Simulation summary

At the MS-B86bl level, perovskite cesium cadmium fluoride shows a CBM effective mass of 0.43 m_e.
According to r²SCAN+rVV10, Pm-3m LaPb3(100) on Fd-3m HfW2(100) has an ideal work of separation (W_sep) of 2.75 J/m², a minimum interfacial distance of 2.79 Å and a contact potential of -0.74 eV.